Zn2FeSbO6 [R3, No. 146], at T = 300 K by r²SCAN+U → frequency below which heat is carried in 100 nm grains (50%) 83 cm-1, frequency below which heat is carried in 100 nm grains (90%) 235 cm-1
La2ScAlS6 [P21/c], at 300 K by r2SCAN meta-GGA → frequency below which heat is carried in 100 nm grains (50%) 57 cm-1, frequency below which heat is carried in 100 nm grains (90%) 267 cm-1